* SrPd3Cu2 [P6/mmm]: r2SCAN n(Pd 4d) per atom summed over filled states 9.5, mean energy of the filled palladium 4d states measured from the Fermi level -2.55 eV, n(Cu 3d) per atom summed over filled states 9.8, mean energy of the filled copper 3d states measured from the Fermi level -2.24 eV
* LiBa2Si3 [Fddd, orthorhombic]: r²SCAN + spin-orbit coupling (remark: The undoped crystal's own electrons and holes change the coefficient by 10 μV/K or more up to 10¹⁹ per cm³ at 300 K, up to 10²⁰ at 600 K and up to 10²¹ at 900 K, and the second set's often at heavier doping and lower temperature too. Those values, of which some even have their sign reversed, hang on the gap, and on giving electrons and holes the same relaxation time. r2SCAN usually makes a gap too narrow. HSE06 gives these bands a gap of 0.34 eV) σc/τ (undoped, 300 K) 0.026 ×10¹⁸ per Ω m s, σc/τ (undoped, 600 K) 0.70 ×10¹⁸ per Ω m s, σc/τ (undoped, 900 K) 2.3 ×10¹⁸ per Ω m s
* Y8AsTe4S3 [R-3m]: r²SCAN+rVV10 G 46.7 GPa, elastic modulus 117 GPa, Poisson coefficient 0.25, density ρ 5.72 g/cm3, K 79.1 GPa, universal elastic anisotropy index 1.1
* Sr6CaZr(BO3)6 [R-3]: r2SCAN rms vibrational amplitude of strontium along a single axis at T = 298 K 0.092 angstrom, rms vibrational amplitude of calcium along a single axis at T = 298 K 0.083 angstrom, rms vibrational amplitude of zirconium along a single axis at T = 298 K 0.068 angstrom, rms vibrational amplitude of boron along a single axis at T = 298 K 0.082 angstrom, rms vibrational amplitude of oxygen along a single axis at T = 298 K 0.101 angstrom
* τ-boride Hf2Ni21B6: r2SCAN G 95 GPa, elastic modulus 252 GPa
* beta-Si3N4 [P63/m], B on Si's site next to Si on N's site: r2SCAN (remark: B_Si–Si_N(0) can rearrange into a lower defect; B_Si–Si_N can rearrange into a lower defect) complex binding energy (B(Si)^-1 + Si(N)^+1 -> (B(Si)-Si(N))^0, positive = bound) 1.71 eV
* HfPtZn4 [P6/mmm, hexagonal]: r2SCAN phonon contribution to the basal-plane electrical resistivity at 300 K 19.37 uOhm cm, ρc (phonon-limited, 300 K) 13.17 uOhm cm, electron-phonon coupling parameter 0.313, electron mean free path (EMFP) at 300 K 11.21 nm
* Na4UO5 [I4/m], temperature: 300: Boltzmann equation in PET-OMat, on a structure that the potential relaxed and DFT didn't average lattice thermal conductivity at 300 K from the Boltzmann transport equation with a machine-learned potential 4.52 W/m·K, MLIP-BTE lattice thermal conductivity κL in the best-conducting direction at 300 K 6.18 W/m·K, smallest principal value of the MLIP-based BTE lattice thermal conductivity tensor at 300 K 3.69 W/m·K, lattice thermal conductivity anisotropy ratio κ_max/κ_min at 300 K (BTE, machine-learned potential) 1.68, direction-averaged LTC in the isotopically pure limit at 300 K (MLP-based phonon BTE) 4.52 W/m·K, mean frequency-normalised phonon linewidth at 300 K from MLIP-based Boltzmann transport 3.88 %
* Ag2Mn3O8 [C2/m, monoclinic]: r²SCAN+U bulk modulus K 136 GPa
* ScGe2TaO8(1 0 0) surface [I-4m2, tetragonal], top layer O, then O and ScGe2TaO4: r2SCAN theoretical surface bandgap Eg 3.67 eV
* BiB2O4F [P32, trigonal], free carriers (electrons): HSE06 + spin-orbit coupling maximum PF/τ at 300 K 6.7 ×10¹⁰ W/(m K² s), maximum PF/τ at 600 K 7.9 ×10¹⁰ W/(m K² s), maximum PF/τ at 900 K 8.4 ×10¹⁰ W/(m K² s)
* amorphous Y32.1Si6.6O61.3: r²SCAN+rVV10 (remark: a learned potential made the glass) high-frequency dielectric constant 3.65, total static dielectric constant 17.0
* MgV2Se4 [Pmc21, orthorhombic]: r²SCAN+rVV10 formation energy -1.05 eV/atom
* BaPd(PO4)2 [C2/m, monoclinic], Ba vacancy, reservoirs: phases into which the host would decompose: r²SCAN with HSE06 band edges energy of defect formation with the Fermi level at the gap centre 2.22 eV
* SrNi2Rh [R3m]: r2SCAN V/N 19.7 Å³/atom
* WV [Pm-3m, cubic]: PBEsol+DMFT theoretical bandgap 0.00 eV